First-principles data

Compound	Space group	Method	Mass density [g cm⁻³]	Average nearest-neighbor distance ⟨dNN⟩ [angstrom]	a [angstrom]	b-axis lattice constant [angstrom]	Cell parameter along the c axis [angstrom]	Mean bond length at the Zr site for 3-fold coordination [angstrom]
triclinic Hf₄Zr₂S₃	P-1	r²SCAN	9.326	2.585	5.993	5.993	6.651	2.599